Calculated properties

When Sr2DyRuO6 [P21/c, #14] is calculated with r²SCAN, the mean spins with what they induce (Ru) is 2.91 μB.
When the (21-31) surface of Sc3HfIrPt3BiSb3 [R3m, #160] is calculated with r²SCAN (remark: may be polar), the surface energy is 1.5 J/m².
When Mg3Ni2In2 [R-3m, #166] is calculated with HSE, the density of states within about 0.2 eV of the Fermi level is 0.256 states/eV per atom, the shear modulus (Hill average) is 29.92 GPa, the Young's modulus (Hill average) is 79.08 GPa, the elastic constant C11 is 135.3 GPa, the elastic constant C12 is 90.44 GPa and the elastic constant C13 is 29.79 GPa.
When Cs2Pb2NpS6 [C2/m, #12] is calculated with r2SCAN+rVV10 shifted to the HSE06 gap, the refractive index at long wavelengths is 2.61, the electronic permittivity is 6.80, the refractive index at 589 nm is 3.20, the birefringence at long wavelengths is 0.405, the birefringence at 589 nm is 0.779 and the onset of direct absorption at 1 per μm is 1.64 eV.